DFT results

ordered ZnSn₀.₅Si₀.₅P₂ [I4̄], tin-on-zinc antisite defect (Sn_Zn), crystallographic site 2a located at 0, 0, 0 by r2SCAN with HSE06 band edges -> E_ZPL (hole capture, initial charge +1) 1.45 eV, Franck–Condon shift for hole capture at charge +1 0.24 eV, mean energy of the phonons coupled to hole capture by a centre of charge +1 34 meV, Huang–Rhys factor (lower bound) for hole capture in the +1 charge state 7.0, classical hole capture barrier (q = +1) 1.52 eV, peak photon energy emitted if hole capture by the +1 charge state is radiative 1.21 eV
CsNaTe [P4/nmm], cesium-on-sodium antisite defect (Cs_Na) by r2SCAN+rVV10 with HSE06 band edges -> zero-phonon line for electron capture in charge state +1 2.72 eV, Franck-Condon shift d_FC for capture of an electron by a center of charge +1 0.46 eV, mean phonon energy ħω for electron capture at q = +1 12 meV, lower limit on the Huang–Rhys factor for electron capture by a center of charge +1 39.6, classical nonradiative multiphonon (NMP) barrier for electron capture in charge state +1 2.78 eV, emission peak energy for radiative electron capture in charge state +1 2.26 eV
α-SrCN2 [Pnma], Sr vacancy by r2SCAN with HSE06 band edges (remark: further charges may be stable) -> zero-phonon line for electron capture in charge state -1 2.93 eV, Franck-Condon shift d_FC for capture of an electron by a center of charge -1 0.86 eV, mean phonon energy ħω for electron capture at q = -1 52 meV, lower limit on the Huang–Rhys factor for electron capture by a center of charge -1 16.7, classical nonradiative multiphonon (NMP) barrier for electron capture in charge state -1 1.24 eV, emission peak energy for radiative electron capture in charge state -1 2.07 eV
gamma-BIBO [P2₁/c], silicon dopant on a boron site (Si_B), Wyckoff position 4e at (0.32, 0.66, 0.79) by r2SCAN with HSE06 band edges -> E_ZPL (hole capture, initial charge 0) 3.92 eV, Franck–Condon shift for hole capture at charge 0 1.17 eV, mean energy of the phonons coupled to hole capture by a centre of charge 0 58 meV, Huang–Rhys factor (lower bound) for hole capture in the 0 charge state 19.9, classical hole capture barrier (q = 0) 1.63 eV, peak photon energy emitted if hole capture by the 0 charge state is radiative 2.75 eV
CsAu₂F₇ [C2/c], oxygen dopant on a fluorine site (O_F), Wyckoff position 4e at (0, 0.68, 0.25) by r2SCAN with HSE06 band edges (remark: further charges may be stable) -> E_ZPL (hole capture, initial charge -1) 2.92 eV, Franck–Condon shift for hole capture at charge -1 0.63 eV, mean energy of the phonons coupled to hole capture by a centre of charge -1 48 meV, classical hole capture barrier (q = -1) 2.09 eV, peak photon energy emitted if hole capture by the -1 charge state is radiative 2.29 eV, spectral width of the emission at room temperature (h⁺ capture, initial q = -1) 0.48 eV
C₁₅H₁₀Cl₂O [P1̄], fluorine dopant on an oxygen site (F_O) by r2SCAN+rVV10 with HSE06 band edges (remark: further charges may be stable) -> zero-phonon line for electron capture in charge state +1 1.90 eV, Franck-Condon shift d_FC for capture of an electron by a center of charge +1 0.14 eV, mean phonon energy ħω for electron capture at q = +1 81 meV, emission peak energy for radiative electron capture in charge state +1 1.76 eV, free-to-bound emission linewidth at room temperature (electron capture in charge state +1) 0.26 eV
Rb₂GeS₃ [C2/m], sulfur-on-germanium antisite defect (S_Ge) by r2SCAN+rVV10 with HSE06 band edges -> E_ZPL (hole capture, initial charge -1) 2.15 eV, Franck–Condon shift for hole capture at charge -1 1.07 eV, mean energy of the phonons coupled to hole capture by a centre of charge -1 18 meV, Huang–Rhys factor (lower bound) for hole capture in the -1 charge state 59.1, classical hole capture barrier (q = -1) 0.28 eV, peak photon energy emitted if hole capture by the -1 charge state is radiative 1.09 eV
BaIn₂Se₄ [Fddd], tin dopant on an indium site (Sn_In), 32h site at (0.12, 0.26, 0.75) by r2SCAN+rVV10 with HSE06 band edges -> E_ZPL (hole capture, initial charge 0) 1.86 eV, Franck–Condon shift for hole capture at charge 0 0.57 eV, mean energy of the phonons coupled to hole capture by a centre of charge 0 18 meV, Huang–Rhys factor (lower bound) for hole capture in the 0 charge state 32.1, classical hole capture barrier (q = 0) 0.73 eV, peak photon energy emitted if hole capture by the 0 charge state is radiative 1.29 eV
magnesite (magnesium carbonate), interstitial oxygen (Oᵢ) by r2SCAN with HSE06 band edges (remark: further charges may be stable) -> E_ZPL (hole capture, initial charge -2) 3.61 eV, Franck–Condon shift for hole capture at charge -2 1.41 eV, mean energy of the phonons coupled to hole capture by a centre of charge -2 61 meV, Huang–Rhys factor (lower bound) for hole capture in the -2 charge state 23.2, classical hole capture barrier (q = -2) 0.86 eV, peak photon energy emitted if hole capture by the -2 charge state is radiative 2.20 eV
BaBe₂Si₂O₇ [Pmn2₁], interstitial oxygen (Oᵢ) by r2SCAN with HSE06 band edges -> zero-phonon line for electron capture in charge state -1 4.13 eV, Franck-Condon shift d_FC for capture of an electron by a center of charge -1 2.55 eV, mean phonon energy ħω for electron capture at q = -1 73 meV, lower limit on the Huang–Rhys factor for electron capture by a center of charge -1 34.8, classical nonradiative multiphonon (NMP) barrier for electron capture in charge state -1 0.24 eV, emission peak energy for radiative electron capture in charge state -1 1.57 eV
Cu₂ScInO₄ [P3̄m1], scandium vacancy (V_Sc) by r2SCAN with HSE06 band edges (remark: further charges may be stable) -> zero-phonon line for electron capture in charge state -2 0.91 eV, Franck-Condon shift d_FC for capture of an electron by a center of charge -2 0.57 eV, mean phonon energy ħω for electron capture at q = -2 62 meV, lower limit on the Huang–Rhys factor for electron capture by a center of charge -2 9.2, classical nonradiative multiphonon (NMP) barrier for electron capture in charge state -2 0.05 eV
CuGaSeS [I2₁2₁2₁], iron dopant on a copper site (Fe_Cu) by r2SCAN with HSE06 band edges -> E_ZPL (hole capture, initial charge 0) 1.03 eV, Franck–Condon shift for hole capture at charge 0 0.12 eV, peak photon energy emitted if hole capture by the 0 charge state is radiative 0.91 eV, spectral width of the emission at room temperature (h⁺ capture, initial q = 0) 0.18 eV
zinc-blende ZnS, sulfur-on-zinc antisite defect (S_Zn) by r2SCAN with HSE06 band edges -> E_ZPL (hole capture, initial charge -1) 1.98 eV, Franck–Condon shift for hole capture at charge -1 1.07 eV, mean energy of the phonons coupled to hole capture by a centre of charge -1 11 meV, Huang–Rhys factor (lower bound) for hole capture in the -1 charge state 100.7, classical hole capture barrier (q = -1) 0.20 eV, peak photon energy emitted if hole capture by the -1 charge state is radiative 0.92 eV
ZnSiSb₂ [I4̄2d], silicon-on-zinc antisite defect (Si_Zn) by r2SCAN+rVV10 with HSE06 band edges (remark: further charges may be stable) -> zero-phonon line for electron capture in charge state +1 0.64 eV, Franck-Condon shift d_FC for capture of an electron by a center of charge +1 0.26 eV, emission peak energy for radiative electron capture in charge state +1 0.38 eV, free-to-bound emission linewidth at room temperature (electron capture in charge state +1) 0.28 eV
MgHfMoO6 [P42nm], O vacancy, site 4c at 0.21 0.21 0.17 by r2SCAN with HSE06 band edges (remark: further charges may be stable) -> E_ZPL (hole capture, initial charge +1) 2.20 eV, Franck–Condon shift for hole capture at charge +1 0.88 eV, mean energy of the phonons coupled to hole capture by a centre of charge +1 80 meV, Huang–Rhys factor (lower bound) for hole capture in the +1 charge state 11.1, classical hole capture barrier (q = +1) 0.49 eV, peak photon energy emitted if hole capture by the +1 charge state is radiative 1.31 eV
Ti(SeO3)2 [P21/c], Nb on Ti's site by r2SCAN with HSE06 band edges (remark: further charges may be stable) -> E_ZPL (hole capture, initial charge 0) 3.34 eV, Franck–Condon shift for hole capture at charge 0 0.76 eV, mean energy of the phonons coupled to hole capture by a centre of charge 0 91 meV, Huang–Rhys factor (lower bound) for hole capture in the 0 charge state 8.4, peak photon energy emitted if hole capture by the 0 charge state is radiative 2.58 eV